Computed values

cesium titanium trichloride (C2/m, no. 12) by r²SCAN+U+rVV10 → ratio of bulk to shear moduli (K/G) 2.19, longitudinal wave speed c<sub>L</sub> 3.08 km/s, shear-wave speed c<sub>s</sub> 1.64 km/s, average speed of sound 1.83 km/s, Debye temp. 180 K, lower limit of lattice thermal conductivity 0.39 W m⁻¹ K⁻¹
HoBi<sub>2</sub>O<sub>4</sub>Cl (P4/mmm, no. 123) by r²SCAN → ratio of bulk to shear moduli (K/G) 1.88, longitudinal wave speed c<sub>L</sub> 3.98 km/s, shear-wave speed c<sub>s</sub> 2.22 km/s, average speed of sound 2.47 km/s, Debye temp. 289 K, lower limit of lattice thermal conductivity 0.72 W m⁻¹ K⁻¹
La<sub>2</sub>HfIn<sub>9</sub> (P4/mmm, no. 123) by r²SCAN (remark: metallic, and in good metals electrons carry most of the heat) → ratio of bulk to shear moduli (K/G) 2.10, longitudinal wave speed c<sub>L</sub> 3.52 km/s, shear-wave speed c<sub>s</sub> 1.90 km/s, average speed of sound 2.12 km/s, Debye temp. 215 K, lower limit of lattice thermal conductivity 0.47 W m⁻¹ K⁻¹
BaSm<sub>2</sub>CoO<sub>5</sub> (Immm, no. 71) by r²SCAN+U → ratio of bulk to shear moduli (K/G) 2.14, longitudinal wave speed c<sub>L</sub> 5.49 km/s, shear-wave speed c<sub>s</sub> 2.94 km/s, average speed of sound 3.29 km/s, Debye temp. 401 K, lower limit of lattice thermal conductivity 1.1 W m⁻¹ K⁻¹
TiW<sub>3</sub>P<sub>4</sub> (Pm, no. 6) by r²SCAN (remark: metallic, and in good metals electrons carry most of the heat) → ratio of bulk to shear moduli (K/G) 1.61, longitudinal wave speed c<sub>L</sub> 5.82 km/s, shear-wave speed c<sub>s</sub> 3.40 km/s, average speed of sound 3.77 km/s, Debye temp. 457 K, lower limit of lattice thermal conductivity 1.2 W m⁻¹ K⁻¹
cadmium hydrazinium sulfate (P-1, no. 2) by r²SCAN+rVV10 → ratio of bulk to shear moduli (K/G) 2.42, longitudinal wave speed c<sub>L</sub> 4.85 km/s, shear-wave speed c<sub>s</sub> 2.50 km/s, average speed of sound 2.80 km/s, Debye temp. 402 K, lower limit of lattice thermal conductivity 1.3 W m⁻¹ K⁻¹
Cs<sub>2</sub>Cu<sub>3</sub>TiF<sub>12</sub> (P2<sub>1</sub>/c, no. 14) by r²SCAN → ratio of bulk to shear moduli (K/G) 1.65, longitudinal wave speed c<sub>L</sub> 3.70 km/s, shear-wave speed c<sub>s</sub> 2.14 km/s, average speed of sound 2.38 km/s, Debye temp. 282 K, lower limit of lattice thermal conductivity 0.71 W m⁻¹ K⁻¹
TlDyTe<sub>2</sub> (R-3m, no. 166) by r²SCAN+rVV10 → ratio of bulk to shear moduli (K/G) 1.63, longitudinal wave speed c<sub>L</sub> 2.95 km/s, shear-wave speed c<sub>s</sub> 1.71 km/s, average speed of sound 1.90 km/s, Debye temp. 175 K, lower limit of lattice thermal conductivity 0.34 W m⁻¹ K⁻¹
CaIrZnGa (C2/m, no. 12) by r²SCAN (remark: metallic, and in good metals electrons carry most of the heat) → ratio of bulk to shear moduli (K/G) 2.38, longitudinal wave speed c<sub>L</sub> 3.76 km/s, shear-wave speed c<sub>s</sub> 1.95 km/s, average speed of sound 2.19 km/s, Debye temp. 244 K, lower limit of lattice thermal conductivity 0.60 W m⁻¹ K⁻¹
LiDyW2O8 (P2/c) by r²SCAN → ratio of bulk to shear moduli (K/G) 2.57, longitudinal wave speed c<sub>L</sub> 4.27 km/s, shear-wave speed c<sub>s</sub> 2.16 km/s, average speed of sound 2.42 km/s, Debye temp. 314 K, lower limit of lattice thermal conductivity 0.91 W m⁻¹ K⁻¹
SrSn<sub>3</sub>O<sub>4</sub> (P-62c, no. 190) by r²SCAN → ratio of bulk to shear moduli (K/G) 1.91, longitudinal wave speed c<sub>L</sub> 3.59 km/s, shear-wave speed c<sub>s</sub> 1.99 km/s, average speed of sound 2.22 km/s, Debye temp. 251 K, lower limit of lattice thermal conductivity 0.61 W m⁻¹ K⁻¹
quadruple perovskite CaCu3Mn4O12 (Im-3) by r²SCAN+U → ratio of bulk to shear moduli (K/G) 1.67, longitudinal wave speed c<sub>L</sub> 8.32 km/s, shear-wave speed c<sub>s</sub> 4.80 km/s, average speed of sound 5.33 km/s, Debye temp. 754 K, lower limit of lattice thermal conductivity 2.3 W m⁻¹ K⁻¹
Ba<sub>6</sub>PtP<sub>2</sub> (C2/m, no. 12) by r²SCAN+rVV10 (remark: metallic, and in good metals electrons carry most of the heat) → ratio of bulk to shear moduli (K/G) 2.53, longitudinal wave speed c<sub>L</sub> 2.32 km/s, shear-wave speed c<sub>s</sub> 1.18 km/s, average speed of sound 1.32 km/s, Debye temp. 108 K, lower limit of lattice thermal conductivity 0.20 W m⁻¹ K⁻¹
Ca<sub>6</sub>CrN<sub>5</sub> (P6<sub>3</sub>/mcm, no. 193) by r²SCAN → ratio of bulk to shear moduli (K/G) 2.49, longitudinal wave speed c<sub>L</sub> 6.57 km/s, shear-wave speed c<sub>s</sub> 3.36 km/s, average speed of sound 3.76 km/s, Debye temp. 435 K, lower limit of lattice thermal conductivity 1.1 W m⁻¹ K⁻¹